Simulation summary

1. C6H16Cl2N2O3 (P21): r²SCAN+rVV10 E_f -0.5 eV/atom
2. ordered Mg0.2Zn0.8O (P3m1), point defect F_O, 1b site (1/3, 2/3, 0.22), under the growth conditions most favorable for the defect: r²SCAN with HSE06 band edges E_form (EF at midgap) -0.19 eV
3. Ga3Ni3CoHf (I212121): r²SCAN reflectance (589 nm) 45.57 %, refractive index at 589 nm 3.173, absorption index k at 589 nm 2.430, refractive index at 193 nm 1.702, absorption index k at 193 nm 2.333
4. 6H hexagonal perovskite NiCsF3: r²SCAN+U ab-plane hole mass 10 mₑ, hole mass parallel to the c-axis 37 mₑ
5. c-Si, Sb_Si-C_Si associate: HSE pairing energy (Fermi level at the valence band maximum, positive = bound) -0.11 eV, pairing energy (Fermi level in the middle of the gap, positive = bound) -0.11 eV, pairing energy (Fermi level at the conduction band minimum, positive = bound) 0.05 eV, pairing energy (neutral defects, positive = bound) 0.02 eV
6. Zr2PtCo3Si2Ge2 (Pm), 2 + 2 superlattice: MACE-MPA-0 (machine-learned potential) atomic volume 15 Å3/atom
7. CaSiN2 (Pbca), small electron polaron: r²SCAN energy gain of the trapped state over the delocalized state 0.20 eV, level position below the CBM 0.96 eV, lattice deformation energy 0.76 eV
8. SnYF7 (P21/c): HSE calculated smallest direct gap 7.67 eV, calculated energy gap including spin-orbit interaction 7.67 eV, calculated direct gap Eg,dir with spin-orbit coupling included 7.67 eV
9. AlFe6Nb5 (Immm): r²SCAN 4d orbital population per Nb atom (occupied states) 4.3, normalized first moment of the occupied Nb 4d projected density of states about EF -2.68 eV, 3d orbital population per Fe atom (occupied states) 6.8, normalized first moment of the occupied Fe 3d projected density of states about EF -2.17 eV, 3p orbital population per Al atom (occupied states) 2.5, normalized first moment of the occupied Al 3p projected density of states about EF -3.40 eV
10. AgPtIr (P4/nmm): HSE calculated electronic band gap 0.0 eV
11. Al2W (Cmcm): HSE average DOS within approximately ±0.2 eV of the Fermi level 0.171 states/eV per atom
12. GaAuCu2 (Pmmn): r²SCAN bulk modulus B0 145 GPa
13. Co3TeO8 (P63mc): r²SCAN+U energy above hull (E_hull) 88 meV atom⁻¹, mass per unit volume 5.86 g/cm³, formation enthalpy with spin-orbit coupling -1.046 eV/atom
14. Ag3Pd (Pm-3m): WC atomic volume 16 Å3/atom
15. Y2Co3 (Immm): r²SCAN magnetization M 0.0 Bohr magnetons per atom
16. Mg6Rh2Pt (P42/mnm): r²SCAN Fermi-level DOS projected onto Rh 4d orbitals (per eV per Rh atom) 0.60, Fermi-level DOS projected onto Pt 5d orbitals (per eV per Pt atom) 0.24
17. Sn2Zn2YbBa (P-3m1): r²SCAN 5p orbital population per Ba atom (occupied states) 6.0, normalized first moment of the occupied Ba 5p projected density of states about EF -14.11 eV, 5d orbital population per Yb atom (occupied states) 2.3, normalized first moment of the occupied Yb 5d projected density of states about EF -3.68 eV, 4f orbital population per Yb atom (occupied states) 13.8, normalized first moment of the occupied Yb 4f projected density of states about EF -0.32 eV
18. BeCs4Sb2 (R-3m): HSE calculated electronic band gap 1.7 eV
19. Sn2Sb2Te5 (P-3m1), holes: r²SCAN with spin–orbit coupling (remark: The undoped crystal's own electrons and holes change the coefficient by 10 μV/K or more up to 10¹⁹ per cm³ at 300 K, up to 10²⁰ at 600 K and up to 10²⁰ at 900 K, and the second set's often at heavier doping and lower temperature too. Those values hang on the overlap, and on giving electrons and holes the same relaxation time. r2SCAN can close a real gap) Seebeck coefficient (1e+18 cm⁻³ doping, 300 K) 78 μV K⁻¹, Seebeck coefficient (1e+19 cm⁻³ doping, 300 K) 89 μV K⁻¹, Seebeck coefficient (1e+20 cm⁻³ doping, 300 K) 74 μV K⁻¹
20. C16H13FO2S (P-1): r²SCAN+rVV10 valence-band separation Ev1 − Ev2 0.11 eV
21. Ce2Sn5 (Cmmm): r²SCAN N(EF) with SOC 0.59 per eV per atom
22. TaRu3 (P-6m2): r²SCAN E_f 0.0 eV/atom
23. 2H-MoTe2, holes: r²SCAN with spin–orbit coupling (remark: The undoped crystal's own electrons and holes change the coefficient by 10 μV/K or more up to 10¹⁹ per cm³ at 900 K, and the second set's often at heavier doping and lower temperature too. Those values, of which some even have their sign reversed, hang on the gap, and on giving electrons and holes the same relaxation time. r2SCAN usually makes a gap too narrow. HSE06 gives these bands a gap of 1.15 eV) Seebeck coefficient (1e+18 cm⁻³ doping, 300 K) 593 μV K⁻¹, Seebeck coefficient (1e+19 cm⁻³ doping, 300 K) 397 μV K⁻¹, Seebeck coefficient (1e+20 cm⁻³ doping, 300 K) 210 μV K⁻¹, Seebeck coefficient (1e+21 cm⁻³ doping, 300 K) 61 μV K⁻¹
24. VZrGe (I4/mmm): r²SCAN bulk modulus B0 133 GPa
25. CrZrSi(100) (Pnma), outermost layer Zr, subsurface Cr: r²SCAN site-projected magnetic moment of the outermost Cr atoms 3.38 Bohr magnetons
26. Sn4V6Zr (R-3m): r²SCAN Fermi-level DOS projected onto Zr 4d orbitals (per eV per Zr atom) 0.38, Fermi-level DOS projected onto V 3d orbitals (per eV per V atom) 0.67, Fermi-level DOS projected onto Sn 5s orbitals (per eV per Sn atom) 0.005, Fermi-level DOS projected onto Sn 5p orbitals (per eV per Sn atom) 0.060
27. Co2Pt (C2/m): r²SCAN magnitude of ms(Pt) with SOC 0.37 Bohr magnetons, total spin magnetic moment with spin-orbit coupling 4.36 μB per formula unit
28. V2CSb (P63/mmc): GGA-PBEsol C33 255.8 GPa, C44 54.54 GPa, Poisson's ratio (Hill) 0.339, longitudinal sound velocity vl (polycrystalline) 5.725 km s⁻¹, S-wave velocity of the polycrystalline material 2.825 km s⁻¹, ΘD (elastic) 399.5 K
29. K2NiF4-type MgRb2F4 (I4/mmm), uniaxially strained by +3% along [100], zero transverse strain: r²SCAN+D3(BJ) strain energy 3.293 meV atom⁻¹, applied uniaxial stress (σ > 0 for tension) 2.558 GPa
30. Pb5SnPt6 (R32): OFR2 average DOS within approximately ±0.4 eV of the Fermi level 0.442 states/eV per atom
31. ScCa2N3 (Immm): r²SCAN (remark: doubtful: a missing or small moment may come from starting with too little spin, or none) intrinsic resistivity at 300 K 33 μΩ-cm
32. WTi2O6 (C2/m), neutral point defect V_O, Wyckoff 8j, x = 0.17, y = 0.17, z = 0.76, oxygen-rich growth: r²SCAN+U change in total magnetic moment 2 Bohr magnetons